Calculated properties

## Ag2PdCl2F2 (Cmce)
r²SCAN results
electrons per atom (filled shells, F 2p): 5.6
band centre from the valence band top (filled shells, F 2p): -4.64 eV

## Ca2AuGa12 (P4/mmm)
r²SCAN results
electrons per atom (filled shells, Au 5d): 9.4
band centre from the Fermi level (filled shells, Au 5d): -6.13 eV
electrons per atom (filled shells, Ga 4s): 1.1
band centre from the Fermi level (filled shells, Ga 4s): -6.85 eV
electrons per atom (filled shells, Ga 4p): 2.2
band centre from the Fermi level (filled shells, Ga 4p): -3.76 eV

## Li4GeTcO6 (C2)
r²SCAN results
electrons per atom (filled shells, O 2p): 5.1
band centre from the valence band top (filled shells, O 2p): -3.68 eV

## NiCuAs2 (P-3m1)
r²SCAN results
electrons per atom (filled shells, Ni 3d): 8.8
band centre from the Fermi level (filled shells, Ni 3d): -2.59 eV
electrons per atom (filled shells, Cu 3d): 9.7
band centre from the Fermi level (filled shells, Cu 3d): -3.30 eV
electrons per atom (filled shells, As 4s): 1.8
band centre from the Fermi level (filled shells, As 4s): -11.35 eV

## CaSc2O4 (Pnma)
r²SCAN results
electrons per atom (filled shells, Sc 3d): 1.2
band centre from the valence band top (filled shells, Sc 3d): -2.33 eV
electrons per atom (filled shells, O 2p): 5.1
band centre from the valence band top (filled shells, O 2p): -1.80 eV

## Y5RhPt2 (Pbam)
r²SCAN results
electrons per atom (filled shells, Y 4d): 2.0
band centre from the Fermi level (filled shells, Y 4d): -2.31 eV
electrons per atom (filled shells, Rh 4d): 8.4
band centre from the Fermi level (filled shells, Rh 4d): -3.02 eV
electrons per atom (filled shells, Pt 5d): 9.0
band centre from the Fermi level (filled shells, Pt 5d): -3.57 eV

## Rb3CuO3 (P-1)
r²SCAN results
electrons per atom (filled shells, Rb 4p): 5.9
band centre from the valence band top (filled shells, Rb 4p): -10.68 eV
electrons per atom (filled shells, Cu 3d): 9.0
band centre from the valence band top (filled shells, Cu 3d): -2.96 eV
electrons per atom (filled shells, O 2p): 5.2
band centre from the valence band top (filled shells, O 2p): -1.60 eV

## Pd5InSi (P4/mmm)
r²SCAN results
electrons per atom (filled shells, Si 3p): 2.7
band centre from the Fermi level (filled shells, Si 3p): -4.07 eV